First-principles data

- TlCu2Te2 (I4/mmm): the bands' velocities (r2SCAN, with PBEsol's spin-orbit correction) plasma energy in r2SCAN 3.24 eV